Formula; Space group; Theory; Direct optical absorption onset E_onset at 1 μm⁻¹ [eV]; Computed E_onset − Eg [eV]; Direct optical absorption onset E_onset at 10 μm⁻¹ [eV]; α at 589 nm (direct transitions only) [per μm]; Photovoltaic efficiency limit of a 0.5 μm film from direct optical transitions [%]
orthorhombic Na2MnGaF8; Cmmm, No. 65; r²SCAN+U shifted to the HSE06 gap; 5.64; 1.53; 7.08; 0.00; 0.0